orthorhombic Hg₂MgSe₂Te [Imm2, #44] | DFT (PBEsol) | lowest optical phonon at the zone centre (negative if imaginary): 23.24 cm⁻¹
orthorhombic IrSrO₃ | DFT (r2SCAN) | elastic constant (C11): 240 GPa | elastic constant (C12): 130 GPa | elastic constant (C13): 180 GPa | elastic constant (C22): 310 GPa | elastic constant (C23): 138 GPa | elastic constant (C33): 262 GPa
SrCa2Te3 [Immm], Sr on Ca's site, in the growth that favours it most | r²SCAN+rVV10 with HSE06 band edges | formation energy with Fermi level at valence band top (charge 0): 0.05 eV
rhombohedral C₃Si₇ [R3m, #160] | MACE-MPA-0 (machine-learned potential) | lowest optical phonon at the zone centre (negative if imaginary): 42.81 cm⁻¹
wurtzite GaN [P63mc], As on N's site next to C on N's site | hybrid DFT (HSE06) | transition level above valence band (0/-1): 1.44 eV | transition level below conduction band (0/-1): 1.75 eV
cubic SnNiMn [F-43m, #216] | DFT (PBEsol) | density of states within about 0.2 eV of the Fermi level: 0.560 states/eV per atom | mean Fermi velocity: 4.768 10⁵ m/s | spin polarisation near the Fermi level: 9.98 % | shear modulus (Hill average): 44.43 GPa | Young's modulus (Hill average): 117.7 GPa | elastic constant C11: 170.7 GPa
C8H12I2N4Se2 [P-1] | r²SCAN+rVV10 | mean electron mass: 9.30 m_e
Ca2CoSn2 [C2/m] | DFT (r2SCAN) | field gradient Vzz (Co): 3.29 ×10²¹ V/m² | field gradient's asymmetry (Co): 0.23 | quadrupole coupling size (Co): 33.4 MHz | highest NQR line (Co): 7.11 MHz
Y6Sb2AsTe3 [C2/m] | r²SCAN+rVV10 | quadrupole coupling size (As): 14.9 MHz | highest NQR line (As): 7.50 MHz
LaCuO3 [Pnma] | DFT (r2SCAN) | log moment slope with log volume: 0.78 | hydrostatic bulk modulus: 165 GPa
AlMoO4 [Cmmm], at 300 K | r²SCAN+U | lattice thermal conductivity within one 100 nm grain (a): 14 W/(m K) | lattice thermal conductivity within one 100 nm grain (b): 11 W/(m K) | lattice thermal conductivity within one 100 nm grain (c): 17 W/(m K)
orthorhombic Ag₃Ti₃Hf₃Hg₂Mg [Cmm2, #35] | optB86b-vdW | density of states within about 0.4 eV of the Fermi level: 0.662 states/eV per atom
ThVO4Cl [C2/m] | DFT (r2SCAN) | mean Bader basin volume (Th): 17.7 Å³ | mean Bader basin volume (V): 7.6 Å³ | mean Bader basin volume (O): 16.2 Å³ | mean Bader basin volume (Cl): 30.3 Å³
monoclinic AgNi₂S₄ [P2/m, #10], biaxially strained by -0.8% in the (001) plane | DFT (PBEsol) | volume: 16.4 Å³/atom
tetragonal SnBiBaF₇ [P4/nmm, #129] | DFT (r2SCAN) | energy of formation: -2.96 eV/atom
trigonal Ni₂SrF₆ [P-31m, #162] | DFT (r2SCAN) | net moment: 0.44 μB/atom
Sr2InIrO6 [Fm-3m] | DFT (r2SCAN) | site moments (Ir): 0.84 μB | site moments (O): 0.12 μB
tetragonal PdFeO₄ [I4₁md, #109] | r²SCAN+U | nearest neighbours (Fe–O): 1.89 Å | nearest neighbours (Pd–O): 1.97 Å
alpha-aluminium oxide [R-3c, #167], pair made of substitutional lanthanum on the aluminum site and interstitial oxygen | hybrid DFT (HSE06) | binding energy (positive if they attract) (La_Al(+1) + O_i(+1) → La_Al–O_i(+2)): 0.57 eV | binding energy (positive if they attract) (La_Al(0) + O_i(+1) → La_Al–O_i(+1)): 0.95 eV | binding energy (positive if they attract) (La_Al(0) + O_i(0) → La_Al–O_i(0)): 0.73 eV | binding energy (positive if they attract) (La_Al(0) + O_i(-2) → La_Al–O_i(-2)): 0.69 eV
hexagonal InMgHo [P-62m, #189] | r²SCAN with spin–orbit coupling (remark: The undoped crystal's own electrons and holes change the coefficient by 10 μV/K or more up to 10²⁰ per cm³ at 300 K, up to 10²¹ at 600 K and up to 10²¹ at 900 K, and the second set's often at heavier doping and lower temperature too. Those values, of which some even have their sign reversed, hang on the overlap, and on giving electrons and holes the same relaxation time. r2SCAN can close a real gap. In the DFT code and without spin-orbit coupling, HSE06 gives these bands no gap) | undoped conductivity over relaxation time (300 K): 67 ×10¹⁸ per Ω m s | undoped conductivity over relaxation time (600 K): 67 ×10¹⁸ per Ω m s | undoped conductivity over relaxation time (900 K): 69 ×10¹⁸ per Ω m s
triclinic C₁₇H₁₀F₄N₂ [P-1, #2] | hybrid DFT (HSE06) | calculated least direct gap: 2.89 eV | calculated band gap with spin-orbit coupling: 2.89 eV
PtTe2 on BiITe | r²SCAN+rVV10 with HSE06 band edges (remark: unreliable, as it has next to no gap) | electron barrier from the lower sheet into the upper: 0.670 eV
aluminium nitride (AlN), pair made of substitutional oxygen on the nitrogen site and substitutional silicon on the aluminum site | hybrid DFT (HSE06) | binding energy (positive if they attract) (O_N(+1) + Si_Al(+1) → O_N–Si_Al(+2)): -1.11 eV | binding energy (positive if they attract) (O_N(-1) + Si_Al(+1) → O_N–Si_Al(0)): 1.53 eV | binding energy (positive if they attract) (O_N(-1) + Si_Al(+1) + e⁻ → O_N–Si_Al(-1)): 1.56 eV
cubic InPdMgSc [F-43m, #216] | DFT (r2SCAN) | volume: 19.1 Å³/atom